LaHfBiO6 (P312) | WC | unit cell volume: 135.3 Å³ | number of formula units Z: 1
Ti2NiP2 (P63/mmc) | r2SCAN meta-GGA | unit cell volume (Z = 2): 139.0 Å³